GeSi6C7 (P63)
functional: r2SCAN meta-GGA
unit cell volume: 295.4 Å³
number of atoms in the cell: 28

Al3InP4 (P-43m)
functional: PET-OMat-S (machine-learned potential)
unit cell volume: 176.9 Å³
number of formula units Z: 1
volume per atom: 22.11 Å³

Cu4ScZn (No. 216)
functional: DFT (PBE)
unit cell volume (Z = 4): 336.2 Å³
volume per atom: 14.01 Å³

V2RhPt3 (Pmm2)
functional: r2SCAN meta-GGA
conventional cell volume (6 atoms): 85.16 Å³
volume per atom: 14.19 Å³

CdPSSe2 (No. 12)
functional: r2SCAN+D3(BJ)
unit cell volume: 478.6 Å³
number of atoms in the cell: 20

RbAgZnS2 (Cmme)
functional: r2SCAN meta-GGA
cell volume V: 504.4 Å³
number of formula units Z: 4
volume per atom: 25.22 Å³

CaSe2Y (No. 166)
functional: vdW-DF2
cell volume V (hexagonal axes, Z = 3): 319.8 Å³

Ag2B2SSe3 (No. 1)
functional: DFT (PBEsol)
conventional cell volume: 163.4 Å³
number of formula units Z: 1

AgBiEu (No. 194)
functional: r2SCAN+rVV10
conventional cell volume: 166.6 Å³
number of formula units Z: 2

AgAuSb4 (No. 10)
functional: DFT (PBEsol)
unit cell volume (Z = 1): 146.1 Å³

CeCl6NaRb2 (No. 225)
functional: r2SCAN+U
unit cell volume (Z = 4): 1284 Å³

Hf2N3Ti (No. 164)
functional: DFT (PBE)
unit cell volume (12 atoms): 132.1 Å³

CCdN2 (No. 12)
functional: PET-MAD-S 1.6 (machine-learned potential)
cell volume V (Z = 2): 105.5 Å³

AlLaO3 (No. 74)
functional: DFT (PBEsol)
unit cell volume: 215.8 Å³
number of formula units Z: 4

CsCl-type MoTa
functional: PET-OMat-S (machine-learned potential)
unit cell volume (Z = 1): 33.69 Å³
volume per atom: 16.85 Å³

double perovskite Cs2NaFeCl6 (Fm-3m)
functional: r2SCAN meta-GGA
cell volume V: 1113 Å³
number of formula units Z: 4

stannite CoCu2GeS4
functional: r2SCAN meta-GGA
cell volume (16 atoms): 290.2 Å³

CTi3 (No. 71)
functional: DFT (PBEsol)
unit cell volume (8 atoms): 113.7 Å³
volume per atom: 14.22 Å³

Ga5N2P3 (No. 160)
functional: DFT (PBEsol)
unit cell volume (hexagonal axes): 493.2 Å³
number of atoms in the cell: 30

CCl2Ti2 MXene
functional: r2SCAN+rVV10
unit cell volume (Z = 1): 77.05 Å³
volume per atom: 15.41 Å³

euclase (AlBeHO5Si)
functional: PBE+D3
unit-cell volume: 315.0 Å³
number of atoms in the cell: 36
volume per atom: 8.750 Å³

GeO2S2Si (No. 5)
functional: DFT (PBEsol)
cell volume: 448.3 Å³
number of formula units Z: 4

InMgRu (No. 38)
functional: PET-MAD-S 1.6 (machine-learned potential)
volume of the conventional unit cell (Z = 4): 204.9 Å³
volume per atom: 17.08 Å³

C2GeSi2Sn (No. 156)
functional: PET-OMat-S (machine-learned potential)
cell volume V: 94.54 Å³
number of formula units Z: 1

As2CuSb (No. 122)
functional: DFT (PBEsol)
unit-cell volume: 383.0 Å³
number of atoms in the cell: 16
volume per atom: 23.94 Å³

GeNi2SiTi2 (No. 160)
functional: r2SCAN+rVV10
unit cell volume (hexagonal axes): 517.4 Å³
number of atoms in the cell: 36
volume per atom: 14.37 Å³

MoO3Y (No. 62)
functional: PET-OMat-S (machine-learned potential)
remark: not the ground state
unit cell volume (Z = 4): 256.1 Å³

CN2Yb (No. 166)
functional: r2SCAN+rVV10
unit cell volume (hexagonal axes): 167.8 Å³
number of formula units Z: 3

Al9Sr5 (No. 166)
functional: r2SCAN meta-GGA
unit cell volume (hexagonal axes): 1060 Å³
number of formula units Z: 3

chalcopyrite GeMgP2
functional: PBEsol+D3(BJ)
volume of the conventional unit cell: 343.4 Å³
number of atoms in the cell: 16

Ga (Cmce)
functional: r2SCAN meta-GGA
volume of the conventional unit cell (8 atoms): 153.2 Å³

Nb3V8Zr (No. 156)
functional: r2SCAN meta-GGA
unit-cell volume: 184.7 Å³
number of atoms in the cell: 12
volume per atom: 15.39 Å³